Simulation summary

ZnCu2Ge (space group Fm-3m) by MS2 => density of states within about 0.2 eV of the Fermi level 0.322 states/eV per atom, mean Fermi velocity 8.484 10⁵ m/s
TiTaCu2 (space group Pmmm), on the lattice of TiTaAl2 by DFT-PBEsol => density of states within about 0.2 eV of the Fermi level 1.097 states/eV per atom, mean Fermi velocity 3.677 10⁵ m/s, Drude plasma energy (mean over directions) 5.731 eV, resistivity times mean free path, ρλ (mean over directions) 6.905 10⁻¹⁶ Ω m²
WSiC2 (space group P-4m2) by DFT-PBEsol => density of states within about 0.2 eV of the Fermi level 0.474 states/eV per atom
germanium (Ge) by DFT (LDA) (remark: doubtful) => density of states within about 0.2 eV of the Fermi level 0.017 states/eV per atom
CaPd2As2 (space group I4/mmm), on the lattice of CaFe2As2 by DFT-PBEsol => density of states within about 0.2 eV of the Fermi level 0.407 states/eV per atom
Pt2Bi3Sb (space group R-3), (0001) face, 11.9 Å film by DFT-r2SCAN => density of states within about 0.2 eV of the Fermi level 0.575 states/eV per atom
ThCr2Si2-type LaIr2Si2 by DFT-PBE => density of states within about 0.2 eV of the Fermi level 0.376 states/eV per atom
NbVC2 (space group P3m1), on the lattice of NbSiC2 by DFT-PBEsol => density of states within about 0.2 eV of the Fermi level 0.801 states/eV per atom, mean Fermi velocity 3.302 10⁵ m/s, Drude plasma energy (mean over directions) 4.926 eV, Drude plasma energy (in the basal plane) 3.929 eV, Drude plasma energy (along c) 6.475 eV, resistivity times mean free path, ρλ (mean over directions) 7.867 10⁻¹⁶ Ω m²
Ru2B3 (space group P63/mmc), (10-10) face, 7.5 Å film by DFT-PBEsol => density of states within about 0.2 eV of the Fermi level 0.383 states/eV per atom
niccolite (nickel arsenide) by WC+SOC => density of states within about 0.2 eV of the Fermi level 0.564 states/eV per atom
RhCuAl2 (space group P3m1), on the lattice of AgCuAl2 by WC (remark: doubtful) => density of states within about 0.2 eV of the Fermi level 0.518 states/eV per atom
cubic zirconium carbide, -1.5% uniaxial strain along [110] by DFT-PBE => density of states within about 0.2 eV of the Fermi level 0.150 states/eV per atom, mean Fermi velocity 5.487 10⁵ m/s, Drude plasma energy (mean over directions) 3.144 eV, resistivity times mean free path, ρλ (mean over directions) 32.33 10⁻¹⁶ Ω m², energy relative to the unstrained cell 3.608 meV/atom, uniaxial stress, positive in tension -5.906 GPa
WRu2Al (space group Fm-3m) by DFT (LDA) (remark: doubtful: the average over energy may be far from the value at the Fermi level itself, and can even change the other way) => density of states within about 0.2 eV of the Fermi level 1.118 states/eV per atom
ordered Ta0.5Nb0.5Ag (space group P4/mmm) by rev-vdW-DF2 (remark: doubtful) => density of states within about 0.2 eV of the Fermi level 0.937 states/eV per atom
β-PdCu by AM05 (remark: doubtful) => density of states within about 0.2 eV of the Fermi level 0.594 states/eV per atom
NbWSe4 (space group Cm), 2D sheet, 2 layers by vdW-DF-cx => density of states within about 0.2 eV of the Fermi level 0.546 states/eV per atom